Compound & Case & Method & Remark & Result & measured \\
\hline
trigonal Ti$_2$O(10$\bar{1}$0)/cubic MgTe$_2$(100) interface & - & r2SCAN+rVV10 with HSE06 band edges & this method failed a lab check: a barrier's change between two metals on one substrate & Schottky barrier height for electrons 0.18 eV; Schottky barrier height for holes 1.57 eV & - \\
1L-WSe$_2$ in contact with Zr(10$\bar{1}$0) & - & r2SCAN+rVV10 with HSE06 band edges & the sheet didn't stay whole; this method failed a lab check: a barrier's change between two contacts, against spectra & Schottky barrier height for electrons 0.793 eV; Schottky barrier height for holes 0.956 eV & - \\
cubic LuRh$_2$(110)/cubic SrO(100) interface, fit 2 & - & r2SCAN+rVV10 with HSE06 band edges & this method failed a lab check: a barrier's change between two metals on one substrate & Schottky barrier height for electrons 1.35 eV; Schottky barrier height for holes 3.42 eV & - \\
hexagonal Mo$_2$GaC(0001)/monoclinic Bi$_2$In$_4$S$_9$(001) interface & - & r2SCAN+rVV10 with HSE06 band edges & this method failed a lab check: a barrier's change between two metals on one substrate & Schottky barrier height for electrons -0.05 eV; Schottky barrier height for holes 2.35 eV & - \\
cubic Ir$_2$P(111)/cubic CaF$_2$(111) interface & - & r2SCAN+rVV10 with HSE06 band edges & this method failed a lab check: a barrier's change between two metals on one substrate & Schottky barrier height for electrons 3.70 eV; Schottky barrier height for holes 5.79 eV & - \\
orthorhombic ZrGe(001)/tetragonal LaOF(101) interface & - & r2SCAN+rVV10 with HSE06 band edges & this method failed a lab check: a barrier's change between two metals on one substrate & Schottky barrier height for electrons 2.64 eV; Schottky barrier height for holes 3.75 eV & - \\
RuB2 on InP(110) & - & r2SCAN with HSE06 band edges & this method failed its lab check & Schottky barrier height for electrons 0.13 eV; Schottky barrier height for holes 1.21 eV & - \\
tetragonal Mn$_2$Au(001)/hexagonal WSe$_2$(0001) interface & - & r2SCAN+rVV10 with HSE06 band edges & this method failed a lab check: a barrier's change between two metals on one substrate & Schottky barrier height for electrons 0.45 eV; Schottky barrier height for holes 0.96 eV & - \\
diamond-structured C(111)–Cu(001) interface & - & r2SCAN+rVV10 with HSE06 band edges & - & Schottky barrier height for electrons 3.77 eV & - \\
P6/mmm SrPd5(10-10) on Fm-3m RbBr(100) & - & r2SCAN+rVV10 with HSE06 band edges & this method failed a lab check: a barrier's change between two metals on one substrate & Schottky barrier height for electrons 2.36 eV; Schottky barrier height for holes 3.00 eV & - \\
P4/mmm TiAl(110) on Fm-3m MgO(100) & - & r2SCAN+rVV10 with HSE06 band edges & this method failed a lab check: a barrier's change between two metals on one substrate & Schottky barrier height for electrons 2.79 eV; Schottky barrier height for holes 3.90 eV & - \\
1L-SnS in contact with V(100) & - & r2SCAN+rVV10 with HSE06 band edges & the sheet didn't stay whole; this method failed a lab check: a barrier's change between two contacts, against spectra & Schottky barrier height for electrons 0.766 eV; Schottky barrier height for holes 1.37 eV & - \\
Ag(001) on MgF2(100) (rutile structure) & - & r2SCAN+rVV10 with HSE06 band edges & - & Schottky barrier height for electrons 2.24 eV & - \\
1L-WSSe (Se side down) in contact with TiN(100) & - & r2SCAN+rVV10 with HSE06 band edges & this method failed a lab check: a barrier's change between two contacts, against spectra & Schottky barrier height for electrons 0.278 eV; Schottky barrier height for holes 1.65 eV & - \\
interface between Hf$_5$Ge$_3$ and Si(111) & - & r2SCAN with HSE06 band edges & - & Schottky barrier height for electrons 0.42 eV; Schottky barrier height for holes 0.70 eV & - \\
interface between Pt$_2$Sn$_3$ and GaN(000$\bar{1}$) & - & r2SCAN with HSE06 band edges & this method failed its lab check & Schottky barrier height for electrons 1.81 eV; Schottky barrier height for holes 1.35 eV & - \\
Mg3La on GaN(0001) & - & r2SCAN with HSE06 band edges & this method failed its lab check & Schottky barrier height for electrons -0.17 eV; Schottky barrier height for holes 3.33 eV & - \\
WO$_3$(001)–W(110) interface & - & r2SCAN+rVV10 with HSE06 band edges & - & Schottky barrier height for electrons 0.01 eV & - \\
hexagonal Zr$_5$Ge$_3$(10$\bar{1}$0)/tetragonal CdGeAs$_2$(110) interface & - & r2SCAN+rVV10 with HSE06 band edges & this method failed a lab check: a barrier's change between two metals on one substrate & Schottky barrier height for electrons -0.182 eV; Schottky barrier height for holes 0.636 eV & - \\
In substituting for Ga at the NiAl(001)/GaAs(001) interface & areal density 1.56 × 10¹⁴ cm⁻² & HSE06 & an idealized interface; the same calculation in r2SCAN failed its lab check on Si and Ge & electron barrier height 0.72 eV; p-type SBH 0.63 eV & - \\
corundum-structured Ga$_2$O$_3$(01$\bar{1}$2)–Pd(111) interface & - & r2SCAN+rVV10 with HSE06 band edges & - & Schottky barrier height for electrons 1.84 eV & Pd on Ga2O3 (β): Schottky barrier for electrons 1.28 eV (single crystal, (010) face, 300 K, C-V) \\
tetragonal Mo$_5$Si$_3$(101)/trigonal GeO$_2$(10$\bar{1}$0) interface, fit 3 & - & r2SCAN+rVV10 with HSE06 band edges & this method failed a lab check: a barrier's change between two metals on one substrate & Schottky barrier height for electrons 0.995 eV; Schottky barrier height for holes 4.44 eV & - \\
Cr3Ge on InAlAs2(001) & - & r2SCAN with HSE06 band edges & this method failed its lab check & Schottky barrier height for electrons 0.43 eV; Schottky barrier height for holes 0.93 eV & - \\
GaAs channel with an amorphous Al$_2$Hf$_2$O$_7$ dielectric & - & r2SCAN with hybrid band edges & a learned potential made the glass; this method failed its lab check & conduction band lineup (insulator measured from the semiconductor) 2.198 eV; valence band lineup (semiconductor measured from the insulator) 3.213 eV & - \\